First-principles data

ordered Si1.5Ge0.5C (space group Cmc21, orthorhombic), under uniaxial strain of +1% in the [100] direction by DFT-r2SCAN → m_h* (harmonic average over directions) 0.668 m_0, total energy per atom referenced to zero strain 1.321 meV per atom, tension-positive uniaxial stress 3.236 GPa
AgIrS2 (space group P-3m1, trigonal) by DFT-r2SCAN → m_h* (harmonic average over directions) 0.416 m_0, elastic stiffness coefficient c11 186.3 GPa, elastic stiffness coefficient c12 83.70 GPa, elastic stiffness coefficient c13 83.28 GPa, elastic stiffness coefficient c33 119.7 GPa
ordered Al0.8Ga0.2As (space group Imm2, orthorhombic) by OFR2 → m_h* (harmonic average over directions) 0.231 m_0
C7BrF4N (space group Pna21), at 4 GPa by r2SCAN+D3(BJ) → m_h* (harmonic average over directions) 2.249 m_0